At the r²SCAN level, the (100) face of Mg₃CdO₄ (Pmn2₁, #31) (outermost layer O, subsurface 2 Mg and, on the other side, outermost layer MgCdO₂, subsurface O) shows a γ_avg of 1.37 J m-2, an energy of filled surface states above the top of the valence band of 0.35 eV and an average of the principal surface stresses (mean of both faces, tension positive) of -0.2 N/m. At the r²SCAN level, the (310) face of Zn₃BeS₄ (P-43m, #215) (outermost layer Zn (out of Zn₂S₂), subsurface S, Zn₂S (out of Zn₂S₂), S, Be (out of ZnBe) and S and, on the other side, outermost layer Zn (out of ZnBe), subsurface S (out of Zn₂S₂), ZnBe, S, ZnS₂ (out of Zn₂S₂) and S) shows a γ_avg of 0.81 J m-2, an offset of the empty surface band minimum below the bulk CBM of 0.20 eV and an average of the principal surface stresses (mean of both faces, tension positive) of -0.2 N/m. According to r2SCAN+rVV10, the (110) face of Zn₂Sn₂SbP₃ (C2, #5) (outermost layer P, subsurface Zn and, on the other side, outermost layer Zn, subsurface P) has a γ_avg of 0.90 J m-2 and an average of the principal surface stresses (mean of both faces, tension positive) of 1.1 N/m. According to r²SCAN, the (201) face of monoclinic Cu₂SiS₃ (outermost layer S, subsurface Si (out of SiS), S (out of CuS) and Cu and, on the other side, outermost layer Cu (out of CuS), subsurface S (out of SiS), Cu, CuS and SiS) has a γ_avg of 0.46 J m-2 and an average of the principal surface stresses (mean of both faces, tension positive) of -0.2 N/m. According to r²SCAN, the (011) face of SrCa₂Zn₄ (Immm, #71) (outermost layer Sr, subsurface Zn and, on the other side, outermost layer Zn, subsurface Ca) has a γ_avg of 0.84 J m-2 and an average of the principal surface stresses (mean of both faces, tension positive) of 0.1 N/m. According to r²SCAN, the (1-10) face of Ca₈Al₃ (P-1, #2) (outermost layer Ca, subsurface Ca and 2 Al and, on the other side, outermost layer Ca, subsurface Ca and Ca₂Al₂) has a γ_avg of 0.66 J m-2 and an average of the principal surface stresses (mean of both faces, tension positive) of 0.6 N/m. According to r²SCAN, the (011) face of Sr₃Al₂Sn₂ (Immm, #71) (outermost layer Sr, subsurface Sn and, on the other side, outermost layer Sr, subsurface Sr and Sn) has a γ_avg of 0.83 J m-2 and an average of the principal surface stresses (mean of both faces, tension positive) of 0.2 N/m. According to r²SCAN, the (111) face of Heusler Pd₂ZrSn (outermost layer Sn, subsurface Pd and, on the other side, outermost layer Pd, subsurface Zr) has a γ_avg of 1.49 J m-2 and an average of the principal surface stresses (mean of both faces, tension positive) of 1.1 N/m.